Calculated properties

Au3PdTi8 [No. 123]
functional: r2SCAN
imaginary part of the interband dielectric function at 3 eV: 11
imaginary part of the interband dielectric function at 5 eV: 8.3